Computed values

| compound | symmetry | case | method | relative coherence contribution to the lattice thermal conductivity at 300 K (BTE, r2SCAN, one element's mass changed) [%] | four-phonon scattering fraction for heat-carrying modes at 300 K from the Boltzmann transport equation with r2SCAN and an altered atomic mass for one element [%] | phonon MFP at 50% κL accumulation at 300 K from the r2SCAN BTE with the atomic mass of one element modified [nm] | κL along a at 300 K (BTE, r2SCAN, one element's mass modified) [W/m·K] | b-axis lattice thermal conductivity at 300 K (BTE, r2SCAN) with the atomic mass of one element changed [W/m·K] | r²SCAN Boltzmann transport lattice thermal conductivity κ_lat along c at 300 K with an artificial mass for one element [W/m·K] |
|---|---|---|---|---|---|---|---|---|---|
| zincblende BeSe | F4̄3m, No. 216 | temperature: 300, mass of: Be, mass: 1.0 | Boltzmann equation in r²SCAN+rVV10, with Be's mass set to 1 | 0.38 | 1.6 | 252.2 | 135.69 | 135.69 | 135.69 |
| HgZnSeS | R3m | temperature: 300, mass of: Hg, mass: 112.4 | Boltzmann equation in r²SCAN+rVV10, with Hg's mass set to 112.4 | 5.44 | 36.4 | 9.9 | 2.04 | 2.04 | 1.31 |
| monoclinic Sr₂SiO₄ | - | temperature: 300, mass of: Sr, mass: 40.1 | Boltzmann equation in r²SCAN, with Sr's mass set to 40.1 | 25.41 | 15.1 | 13.2 | 2.18 | 3.06 | 2.14 |
| AlMg₂CuTe₄ | I4̄2m, No. 121 | temperature: 300, mass of: Te, mass: 79.0 | Boltzmann equation in r²SCAN, with Te's mass set to 79 | 1.39 | 18.4 | 132.0 | 6.76 | 6.76 | 6.21 |
| GaLiGe₂N₄ | I4̄2m, No. 121 | temperature: 300, mass of: Li, mass: 24.0 | Boltzmann equation in r²SCAN+rVV10, with Li's mass set to 24 | 0.22 | 1.9 | 243.9 | 71.66 | 71.66 | 71.65 |